Calculated properties

With r2SCAN+rVV10, we obtain for C17H14O7 [P-1, triclinic] a me* (19° from [100]) of 4.6 m0 and an electron effective mass at 6° from [101] of 13 m0.
Calculations on BaMn3(CO3)4 [R32, rhombohedral] with r2SCAN+U yield an energy above the hull (EAH) of 34 meV/atom and a mass per unit volume of 3.80 g/cc.
With r2SCAN+rVV10, we obtain for Cr3TeSe2 (312) [Cmcm, orthorhombic] a γ_surf of 0.68 J/m².
Calculations on Li3Ce2AgS6 [C2/m] with HSE06 yield a theoretical E_gap of 1.14 eV.
Calculations on Ag4TiSe4 [I-42m] with r2SCAN+SOC (remark: The undoped crystal's own electrons and holes change the coefficient by 10 μV/K or more up to 10¹⁸ per cm³ at 900 K, and the second set's often at heavier doping and lower temperature too. Those values hang on the gap, and on giving electrons and holes the same relaxation time. r2SCAN usually makes a gap too narrow) yield a thermopower S (undoped, T = 600 K) of 270 μV K⁻¹ and a thermopower S (undoped, T = 900 K) of 335 μV K⁻¹.
Calculations on substitutional Nb on the Si site in beta-Si3N4 (4.17% Nb-doped) with PBEsol (remark: doubtful: differences from other cells or methods may come from unequal k-meshes, smearings or other settings) yield a maximum spin magnetic moment on a single atom of 0.410 Bohr magnetons.
Calculations on Ba2SiO4 (010) [P2_1/m, monoclinic] (14.2 Å thick layer) with LDA yield a VBM depth below vacuum of 5.58 eV.
Calculations on Cu2CdSiTeS3 [Cm, monoclinic] with r2SCAN yield a peak center of the strongest Raman line of 322 cm⁻¹, a percentage contribution of the strongest mode to the total integrated Raman intensity of 32, a Raman efficiency of the strongest peak of 3200 ×10⁻⁹ per cm per sr, a Raman scattering efficiency dS/dΩ summed over all modes of 9900 ×10⁻⁹ per cm per sr and an orientationally averaged clamped-ion permittivity of 7.74.